DFT results

Task: estimate the DFT-r2SCAN result for orthorhombic AlTi$_{2}$Si$_{3}$ (Amm2, #38).
Answer: energy above hull 7 meV/atom, cohesive energy 5.05 eV/atom, states at Fermi level 0.33 per eV per atom, unenhanced Sommerfeld coefficient 4.62 mJ/(mol K²) and density 3.94 g/cm³